DFT results

[r²SCAN with HSE06 band edges] tetragonal Cd2SnSiP4 in I-4, point defect O_P, at the allowed chemical potentials that minimize its formation energy (remark: further charges may be stable): formation energy with Fermi level at valence band top (charge +1) = 1.31 eV, formation energy with Fermi level at valence band top (charge 0) = 2.34 eV, formation energy with Fermi level at valence band top (charge -1) = 3.23 eV
[r²SCAN+rVV10] orthorhombic Ag3TaSe2S2 in Cmm2: highest phonon frequency = 391 cm-1, highest longitudinal phonon frequency at gamma = 391 cm-1, mean phonon frequency = 158 cm-1, Debye temperature of the mean phonon frequency = 303 K, widest phonon gap = 96 cm-1, zero point energy = 29.4 meV/atom
[r2SCAN] monoclinic CuCd2AlS4 in Cm, (001) surface: surface energy = 0.4 J/m2
[PBEsol+D3(BJ)] trigonal Ga3B3As4Bi2 in P3m1 (remark: doubtful: it includes the strain energy of another functional's geometry): formation energy = 0.2 eV/atom
[r2SCAN] orthorhombic Mn2CoSn3 in Cmmm: shear modulus = 47 GPa
[r2SCAN] tetragonal RhPd2Cu5 in I4/mmm: formation energy = 0.0 eV/atom
[r2SCAN] cubic Ta2WMo in Fm-3m: states at the Fermi level = 0.72 per eV per atom
[HSE06] cassiterite (SnO2), point defect Pd_Sn (remark: further charges may be stable): zero phonon line (electron capture at charge +1) = 2.65 eV, relaxation energy (electron capture at charge +1) = 0.79 eV, mean phonon energy (electron capture at charge +1) = 77 meV, lower bound on the Huang Rhys factor (electron capture at charge +1) = 10.3, classical barrier to nonradiative capture (electron capture at charge +1) = 1.11 eV, emission peak if radiative (electron capture at charge +1) = 1.87 eV
[PBEsol+DMFT] orthorhombic WTiTe4 in Cmm2: largest lasting moment of a d shell in the paramagnet = 0.125 μB, largest instantaneous moment of a d shell = 1.575 μB, mass enhancement of the quasiparticles = 1.049
[r2SCAN] monoclinic Zr(SeO3)2 in P21/c: vibrational free energy (50 K) = 67 meV/atom, vibrational free energy (100 K) = 64 meV/atom, vibrational free energy (200 K) = 51 meV/atom, vibrational free energy (298 K) = 31 meV/atom, vibrational free energy (600 K) = -66 meV/atom, vibrational free energy (1000 K) = -250 meV/atom
[r2SCAN] monoclinic BaCd(SO4)2 in C2/m: energy above hull = 28 meV/atom, cohesive energy = 4.61 eV/atom, density = 4.05 g/cm³
[r²SCAN+rVV10] CdIn3SnP5 in C2221, (710) surface: surface energy = 0.9 J/m2
[r2SCAN] tetragonal BiMgO2F in P4mm: field gradient Vzz (Bi) = -32.4 ×10²¹ V/m², field gradient's asymmetry (Bi) = 0.00, quadrupole coupling size (Bi) = 331 MHz, highest NQR line (Bi) = 55.1 MHz, field gradient Vzz (Mg) = 0.95 ×10²¹ V/m², field gradient's asymmetry (Mg) = 0.00
[r2SCAN] Ca2Rh2As in Fdd2: states at the Fermi level = 0.32 per eV per atom
[r2SCAN] Ta6MoIr in I4/mmm, (101) surface, ending in half a plane of Ir over Ta: work function = 4.3 eV
[r2SCAN] monoclinic Sr2AgAu6Al in C2/m: states at the Fermi level per eV per atom of its element (Sr 4d) = 0.40, states at the Fermi level per eV per atom of its element (Ag 4d) = 0.046, states at the Fermi level per eV per atom of its element (Au 5d) = 0.069, states at the Fermi level per eV per atom of its element (Al 3p) = 0.42
[r2SCAN] monoclinic Ta4Cr2C3P3 in C2/c: volume = 13 Å³/atom
[r2SCAN] cubic TiCoPtZn in F-43m, (111) surface, terminated by a half-occupied layer of Co over Ti: work function = 3.8 eV
[r²SCAN+rVV10] Rb3CaGe2Cl9 in P-3m1: hole mass (in the ab plane) = 0.61 m_e, hole mass (along c) = 0.57 m_e
[r2SCAN] monoclinic SrP2O6 in C2/c: mean Bader basin volume (Sr) = 17.5 Å³, mean Bader basin volume (P) = 2.9 Å³, mean Bader basin volume (O) = 16.7 Å³
[r²SCAN+rVV10] orthorhombic RaYAuSe3 in Cmcm: mean Bader basin volume (Ra) = 30.0 Å³, mean Bader basin volume (Y) = 15.1 Å³, mean Bader basin volume (Au) = 23.7 Å³, mean Bader basin volume (Se) = 31.7 Å³
[r2SCAN] tetragonal Rh2ZrSn in I4/mmm: electrons per atom (filled shells, Sn 5p) = 2.8, band centre from the Fermi level (filled shells, Sn 5p) = -4.13 eV
[r2SCAN] hexagonal ZnMoN2 in P63mc, +3% biaxial strain parallel to (10-10), zero out-of-plane strain: mean distance to the nearest neighbour = 2.032 Å, shortest distance from Zn to its first shell of neighbours = 1.943 Å, longest distance from Zn to its first shell of neighbours = 2.196 Å
[r2SCAN] cubic HfPdCuZn in F-43m: mean Bader charge (Hf) = 1.69 e, mean Bader charge (Pd) = -1.19 e, mean Bader charge (Cu) = -0.57 e, mean Bader charge (Zn) = 0.07 e